tetragonal BaPd₂CSe [P4mm] / PET-MAD-S 1.6 (machine-learned potential) / cell volume V (Z = 1): 99.42 Å³